DFT results

MnNb2O7 [C2/c, monoclinic] by r2SCAN+U -> unit cell volume 442.0 Å³, number of formula units Z 4, volume per atom 11.05 Å³
TiAlN2 [Pmma, orthorhombic] by DFT-r2SCAN -> volume of the conventional unit cell 84.39 Å³, number of formula units Z 2